Calculated properties

We ran HSE06 with spin-orbit coupling on monoclinic bismuth selenide (Bi2Se3) (C2/m, No. 12) and found that its E_inv (HSE06, negative for inverted bands) is 0.68 eV, its HSE06+SOC band gap is 0.57 eV and its HSE06 topologically non-trivial gap is 0.00 eV.